Task: estimate the r2SCAN+rVV10 shifted to the HSE06 gap result for monoclinic C4H2Cl2N2S in P2_1/c.
Answer: refractive index at 589 nm (at 31° from a) 1.62, refractive index at 589 nm (along b) 2.08 and refractive index at 589 nm (at 40° from c) 2.66